r²SCAN predicts that the magnesium germanide Mg3Ge (Fm-3m, cubic) has a magnetic moment of 0.00 μB/formula unit.

r²SCAN predicts that FeGaF5 (Cmcm) has a magnetic moment of 0.00 μB/formula unit.

r²SCAN predicts that the barium cobalt oxide Ba4Co3O10 (Cmce, orthorhombic) (remark: the magnetic order is undecided) has a magnetic moment of 0.00 μB/formula unit.

r2SCAN+rVV10 gives the magnesium gallium chloride MgGaCl3 (R-3, rhombohedral) a magnetic moment of 0.00 μB/formula unit.

PBEsol gives CdMnSb2 (P4/nmm) a magnetic moment of 0.00 μB/formula unit.

HSE06 predicts that CsKMoBr6 (F-43m) (remark: another spin order may be lower) has a magnetic moment of 2.00 μB/formula unit.

r²SCAN predicts that Dy2Hg3 intermetallic (I4/mmm, tetragonal) (remark: 4f moments left out) has a magnetic moment of 0.00 μB/formula unit.

mBEEF predicts that CrCsO6S (P312, trigonal) (remark: another spin order may be lower) has a magnetic moment of 1.00 μB/formula unit.

r²SCAN predicts that RbGd2Cl7 (Cmmm) has a magnetic moment of 0.00 μB/formula unit.

r²SCAN gives La8ZnSi2 (C2/m) a magnetic moment of 0.61 μB/formula unit.

r²SCAN gives ThNi3Pt2 intermetallic (P6/mmm, hexagonal) a magnetic moment of 1.51 μB/formula unit.

r²SCAN predicts that RuSSe (P213, cubic) has a magnetic moment of 0.00 μB/formula unit.

r2SCAN+rVV10 gives antiperovskite Rb3AuO (Pm-3m) a magnetic moment of 0.00 μB/formula unit.

r2SCAN+rVV10 gives ThBi (Pm-3m) a magnetic moment of 0.73 μB/formula unit.

r2SCAN+rVV10 predicts that the lanthanum bismuth arsenide La4BiAs3 (I4/mmm, tetragonal) has a magnetic moment of 0.00 μB/formula unit.

r²SCAN predicts that PdF2 (Pa-3) has a magnetic moment of 0.00 μB/formula unit.

r²SCAN gives ScVC2 (R-3m) a magnetic moment of 0.00 μB/formula unit.

r2SCAN+rVV10 predicts that the strontium copper iron oxide Sr4Cu2Fe2O9 (C2/m, monoclinic) has a magnetic moment of 0.00 μB/formula unit.

GAM gives CCrHfN (P21/c, monoclinic) (remark: another spin order may be lower) a magnetic moment of 2.66 μB/formula unit.

r2SCAN+rVV10 predicts that BCuF6 (C2/m, monoclinic) has a magnetic moment of 0.00 μB/formula unit.

HSE06 predicts that S2Si (Pn-3m, cubic) has a magnetic moment of 0.00 μB/formula unit.

rev-vdW-DF2 gives the bismuth copper oxide BiCuO2 (P21/m, monoclinic) a magnetic moment of 0.00 μB/formula unit.

r²SCAN predicts that the calcium cadmium hafnium sulfide CaCdHfS4 (P4122, tetragonal) has a magnetic moment of 0.00 μB/formula unit.

vdW-DF3-opt2 gives brownmillerite Ca2Fe2O5 (remark: in its own antiferromagnetic order) a magnetic moment of 0.00 μB/formula unit.

vdW-DF2 gives CCr2Ge MAX phase (remark: in its own antiferromagnetic order) a magnetic moment of 0.00 μB/formula unit.

HSE06 predicts that the manganese silicide Mn3Si4 (I4/mmm, tetragonal) has a magnetic moment of 0.89 μB/formula unit.

r2SCAN+rVV10 gives SiC2H3F3 (Pma2, orthorhombic) a magnetic moment of 0.00 μB/formula unit.

r²SCAN predicts that Hf5FeRu4 intermetallic (P4/mmm, tetragonal) has a magnetic moment of 0.00 μB/formula unit.

r²SCAN gives Ag2MgF5 (Pbcn) a magnetic moment of 1.00 μB/formula unit.

r2SCAN+U gives B2Cu3H3O15P3 (Cc, monoclinic) a magnetic moment of 1.00 μB/formula unit.

r²SCAN gives Rh3AgSn2 intermetallic (C2/m, monoclinic) a magnetic moment of 0.00 μB/formula unit.

r2SCAN+rVV10 gives Sc5TlGa2 intermetallic (I4/mcm, tetragonal) (remark: the magnetic order is undecided) a magnetic moment of 1.37 μB/formula unit.